First-principles data

With r2SCAN+rVV10, we obtain for I-42d AgInSe2(101) on P3121 BaZnO2(10-10) a separation work of 1.20 J m⁻², a smallest cross-interface atomic separation of 2.02 Å and a potential step due to the interface dipole of 1.36 eV.
Calculations on a cubic Na<sub>2</sub>S(110)/monoclinic ZrO<sub>2</sub>(11-1) junction with r2SCAN+rVV10 yield a separation work of 0.64 J m⁻², a smallest cross-interface atomic separation of 2.30 Å and a potential step due to the interface dipole of -1.04 eV.
Calculations on a tetragonal SnO(001)/cubic PbSe(100) junction with r2SCAN+rVV10 yield a separation work of 0.326 J m⁻² and a smallest cross-interface atomic separation of 3.50 Å.
With r2SCAN+rVV10, we obtain for an orthorhombic PtGe<sub>2</sub>(101)/hcp Er(0001) junction, coincidence cell 3 a separation work of 3.58 J m⁻², a smallest cross-interface atomic separation of 2.79 Å and a ΔΦ (film relative to the substrate) of 1.23 eV.
With r2SCAN+rVV10, we obtain for a monoclinic Nb<sub>2</sub>Se(100)/fergusonite GdNbO<sub>4</sub>(110) junction (remark: this method failed a lab check: work of separation) a separation work of 1.11 J m⁻².
Calculations on a γ-AgI(110)/chalcopyrite CuInTe<sub>2</sub>(110) junction with r2SCAN+rVV10 yield a separation work of 0.58 J m⁻², a min. cross-interface atomic distance of 2.67 Å and an interface dipole barrier of 0.31 eV.
Calculations on a tetragonal Cu<sub>2</sub>WS<sub>4</sub>(001)/TiO<sub>2</sub>(112) (I4<sub>1</sub>/amd) junction with r2SCAN+rVV10 yield a separation work of 0.29 J m⁻², a smallest cross-interface atomic separation of 2.98 Å and a potential step due to the interface dipole of -0.53 eV.
With r2SCAN+rVV10, we obtain for a rhombohedral Ni<sub>3</sub>Se<sub>2</sub>(10-11)/hexagonal Cr<sub>2</sub>AlC(0001) junction, coincidence cell 3 a separation work of 3.07 J m⁻², a smallest cross-interface atomic separation of 2.30 Å and a ΔΦ (film relative to the substrate) of -0.0920 eV.
With r2SCAN+rVV10, we obtain for a CrB-type TaB(010)/trigonal Sc<sub>2</sub>C(01-11) junction a separation work of 4.93 J m⁻², a smallest cross-interface atomic separation of 2.09 Å and a ΔΦ (film relative to the substrate) of 1.16 eV.
Calculations on P42/mnm MoO2(100) on Pnma YScO3(110) with r2SCAN+rVV10 (remark: this method failed a lab check: work of separation) yield a separation work of 1.94 J m⁻².
Calculations on a trigonal La<sub>2</sub>O<sub>2</sub>Se(0001)/hexagonal MoTe<sub>2</sub>(0001) junction with r2SCAN+rVV10 yield a separation work of 0.364 J m⁻², a smallest cross-interface atomic separation of 3.19 Å and a potential step due to the interface dipole of -0.132 eV.
Calculations on a CrB-type TaB(111)/fcc Al(111) junction with r2SCAN+rVV10 yield a separation work of 3.24 J m⁻², a smallest cross-interface atomic separation of 2.19 Å and a ΔΦ (film relative to the substrate) of 0.273 eV.
Calculations on a hexagonal Co(10-11)/trigonal CaSb<sub>2</sub>O<sub>6</sub>(11-20) junction with r2SCAN+rVV10 (remark: this method failed a lab check: work of separation) yield a separation work of 2.75 J m⁻².
With r2SCAN+rVV10, we obtain for a cubic Ir(100)/tetragonal MnGa(110) junction, coincidence cell 3 a separation work of 5.54 J m⁻², a smallest cross-interface atomic separation of 2.58 Å and a ΔΦ (film relative to the substrate) of 1.28 eV.
Calculations on a cubic BeS(100)/tetragonal HgCdTe<sub>2</sub>(100) [zincblende (110)] junction with r2SCAN+rVV10 yield a separation work of 0.31 J m⁻², a smallest cross-interface atomic separation of 2.46 Å and a potential step due to the interface dipole of 0.66 eV.
Calculations on a cubic Pd<sub>3</sub>Sn(100)/orthorhombic In<sub>4</sub>Se<sub>3</sub>(010) junction with r2SCAN+rVV10 (remark: this method failed a lab check: work of separation) yield a separation work of 1.33 J m⁻².